Simulation summary

- Al₃Hf₂Ir₃Mg₃Ti (space group #44), under biaxial strain of +0.75% in the (001) plane: PBEsol (remark: without LO-TO splitting) highest Γ-point phonon frequency 383 1/cm
- STeZn₂ (space group #115), uniaxial strain ∥ [001]: +1.6%: PET-OMAD-S+D3(BJ) (machine-learned potential) elastic strain energy 1.058 meV atom⁻¹, applied uniaxial stress (σ > 0 for tension) 0.890 GPa
- cubic CsF(100) grown on cubic BaZrO₃(100): r²SCAN+rVV10 with HSE06 band edges valence band lineup (CsF measured from BaZrO₃) -2.15 eV, conduction band lineup (CsF measured from BaZrO₃) 0.514 eV
- Se₅Si₂Sr₂ (space group #14), P_Se center, site multiplicity 4, Wyckoff letter e, coordinates 0.09 0.08 0.94: r²SCAN+rVV10 with HSE06 band edges emission bandwidth at 300 K for electron capture by a center of charge 0 0.37 eV
- Ru2GeSb (space group Pmc21): TPSS (remark: doubtful: it includes the strain energy of another functional's geometry) formation energy from the elements -0.2 eV/atom
- AlF₆LiNi (space group #102): r²SCAN+U m_h* (∥ c) 40 m₀
- Ce₃O₈Th (space group #221): r2SCAN n-type DOS effective mass 28 m₀, effective DOS N_c (T = 300 K) 3.8e+21 cm⁻³, splitting between the lowest and second-lowest conduction bands 0.00 eV, valence-band hole effective mass 1.3 m₀, hole density-of-states effective mass 2.7 m₀, hole effective density of states (Nv) at 300 K 1.1e+20 cm⁻³
- Ga3AlP4 (space group I-42m), interstitial Cl: r²SCAN, against HSE06's band edges defect donor level below the conduction band edge 0.84 eV, acceptor energy level E_A measured from the top of the valence band 1.45 eV, ionization energy of the deepest defect level, measured from the nearer band edge 0.84 eV